formula; space group; case; method; result
Y4P3S; I4/mmm; -; r2SCAN meta-GGA; "plasma frequency 3.89 eV; Fermi-surface rms average of v_F 8.08 ×10⁵ m/s; ρλ 26.3 ×10⁻¹⁶ Ω m²; minimum plasma frequency 3.75 eV; plasma frequency along the direction where it is highest 3.97 eV; ρ_0λ along the best axis 25.1 ×10⁻¹⁶ Ω m²"
Zn3Mn3O8; C2/m; (11-1) surface, ending in Zn over 2 O, from the bulk band edges; HSE06 hybrid DFT; VBM depth below vacuum 4.88 eV